LuGa₃Al₂P₆ (P3m1) was studied in DD-r2SCANH, where its computed band gap equals 1.90 eV. MnCr2MoO8 (Cmmm) was studied in r2SCAN+U, where its O 2p orbital occupancy per atom equals 4.9 and its normalized first moment of the occupied O 2p projected density of states about E_F equals -3.89 eV. Within GGA-PBEsol, the LaMgPd(11-21) surface (P-62m) is found to have a specific surface energy of 0.99 J m-2. SiTeSe (C2/m) was studied in HSE, where its computed min. direct gap equals 1.76 eV. Experiment gives EuTe (Fm-3m) a C11 of 93.6 GPa (77.6 K) and a C12 of 6.7 GPa (77.6 K). Within HSEsol, rock-salt EuTe (Fm-3m) is found to have a G (polycrystalline average) of 24.6 GPa, an aggregate Young's modulus of 60.6 GPa, an isotropic transverse contraction ratio of 0.230, an elastic modulus C11 of 95.5 GPa, an elastic modulus C12 of 8.4 GPa and an elastic modulus C13 of 8.4 GPa. Zirconium incorporated on the silicon sublattice neighboring a fluorine interstitial in α-quartz silicon(IV) oxide was studied in PBE0 (remark: Zr_Si–F_i(+1) can rearrange into a lower defect; Zr_Si–F_i can rearrange into a lower defect; the host may rearrange around Zr_Si–F_i(+1); F_i(+1) can rearrange into a lower defect; F_i can rearrange into a lower defect), where its binding energy E_b for Zr_{Si}⁰ + Fᵢ⁺¹ -> (Zr_{Si}-Fᵢ)⁺¹ (positive if bound) equals 0.83 eV. monoclinic FeAsO4 (P21/c) was studied in r2SCAN+U, where its magnetic moment per atom equals 0.00 Bohr magnetons per atom. MgSi2P2Cl2 (R3m) was studied in Boltzmann equation in r2SCAN+rVV10, where its fractional contribution of intermode tunnelling to κ_ph at room temperature from the phonon Boltzmann equation in r2SCAN equals 1.00 %, its r2SCAN+rVV10 anisotropy ratio (max/min) of the lattice thermal conductivity at room temperature equals 46.0, its lowest principal lattice thermal conductivity at room temperature from the phonon Boltzmann equation with r2SCAN force constants equals 1.00 W/(m K), its r2SCAN+vdW average phonon linewidth-to-frequency ratio at room temperature equals 1.1 % and its orientation-averaged phonon thermal conductivity at room temperature from r²SCAN Boltzmann transport calculations equals 30.91 W/(m K). Within r²SCAN, Ag₂CrO₄ (disilver chromate) (Fd-3m) is found to have a F_vib including zero-point energy at 50 K of 57 meV per atom, a F_vib including zero-point energy at 100 K of 53 meV per atom, a F_vib including zero-point energy at 200 K of 36 meV per atom, a F_vib including zero-point energy at 298 K of 10 meV per atom, a F_vib including zero-point energy at 600 K of -106 meV per atom and a F_vib including zero-point energy at 1000 K of -315 meV per atom. YPd₅Ga (P4/mmm) was studied in r²SCAN, where its ħω_p (intraband, unscreened) equals 4.31 eV, its energy of the lowest plasmon mode equals 8.80 eV, its solar absorptance α_s (opaque) equals 48 %, its T_vis of a 10 nm film equals 19 %, its hyperbolic spectral bandwidth Δ(ħω) equals 0.00 eV and its absorptive part ε_2 of the interband dielectric function averaged from 800 to 2500 nm equals 19. CaMg₃Si₄O₁₂ (C2) was studied in r²SCAN, where its effective mass of holes at an angle of 13° to [10−1] equals 2.0 m0, its effective mass of holes at an angle of 21° to [101] equals 10 m0 and its hole effective mass along the b axis equals 37 m0. The (10-10) surface of RbAu (P63/mmc) was studied in r²SCAN, where its VBM depth below vacuum (semi-local functional) equals 5.12 eV and its surface EA (semi-local DFT) equals 2.06 eV. Within GGA-PBEsol, V6RhGa (Pm-3) (-0.75% biaxial strain in the (110) plane) is found to have a mean atomic volume of 13.0 Å3/atom. CsPdAlF₆ (Pnma) (T = 300 K) was studied in r²SCAN, where its third-order force as a percentage of the second-order force for classical thermal displacements equals 19, its percentage contribution of four-phonon processes to the scattering of heat-carrying phonons equals 22 and its tunnelling contribution as a percentage of thermal conductivity equals 32. Within r²SCAN, Sc₂ZrAl₅ (I4/mmm) is found to have an interband ε_2 at 0.5 eV of 48, an interband ε_2 at 0.75 eV of 25, an interband ε_2 at 1 eV of 23, an interband ε_2 at 1.25 eV of 20, an interband ε_2 at 1.5 eV of 27 and an interband ε_2 at 2 eV of 31. The 121Sb Mössbauer spectrum of SbOF3 (Imma) was studied in r2SCAN+rVV10, where its Sb isomer shift relative to InSb equals 7.67 mm/s, its Sb quadrupole coupling constant equals -16.43 mm/s, its EFG V_zz (Sb) equals 37.5 ×10²¹ V/m² and its η of the EFG at Sb equals 0.38.